Computed values

Crystal & Space group & Functional & Volume [Å³/atom] \\
\hline
monoclinic Nd3TlCs2Te6 & C2/m, monoclinic & r2SCAN+rVV10 & 40 \\